Calculated properties

ZrMoNi2Ge4 (P4mm) was studied in PBEsol+DMFT, where its γel equals 17.232 mJ/(mol K²).
ZnWNb2 (P4/mmm) was studied in PBEsol+DMFT, where its γel equals 3.364 mJ/(mol K²).
Within PBEsol+DMFT, D019 Co3W (P6_3/mmc) is found to have a γel of 19.044 mJ/(mol K²).
Within PBEsol+DMFT, linzhiite (iron disilicide) (FeSi2) is found to have a γel of 2.520 mJ/(mol K²).
Within PBEsol+DMFT, ZrCrSi4C6 (Pmm2) is found to have a γel of 13.09 mJ/(mol K²).
Within PBEsol+DMFT, TaMoS3Se (Pmc21) is found to have a γel of 5.988 mJ/(mol K²).
Within PBEsol+DMFT, Bi2CoLa (P4/nmm) is found to have a γel of 28.024 mJ/(mol K²).
La2CoCuGe2 (P-6m2) was studied in PBEsol+DMFT, where its γel equals 15.426 mJ/(mol K²).
Hf3VS2Se6 (P3m1) was studied in PBEsol+DMFT, where its γel equals 62.36 mJ/(mol K²).
Within PBEsol+DMFT, the (11-20) AgPdV2S4 surface (P-3m1) (4.7 Å thin film) is found to have a γel of 30.016 mJ/(mol K²).
The (110) surface of Co2Pt (I4/mmm) (3.7 Å film) was studied in PBEsol+DMFT, where its γel equals 130.56 mJ/(mol K²).
Within PBEsol+DMFT, Sn2MoS3Se3 (R3) is found to have a γel of 6.543 mJ/(mol K²).
Sn2Rh3Ca (P6mm) was studied in PBEsol+DMFT, where its γel equals 5.610 mJ/(mol K²).
RuNi2 (P2/m) (fixed Ni2Cu cell) was studied in PBEsol+DMFT, where its γel equals 12.486 mJ/(mol K²).
Within PBEsol+DMFT, the (10-10) iron diboride surface (FeB2) (P6_3/mmc) (9.6 Å thin film) is found to have a γel of 4.902 mJ/(mol K²).
Ni8Si (I4/mmm) was studied in PBEsol+DMFT, where its γel equals 72.531 mJ/(mol K²).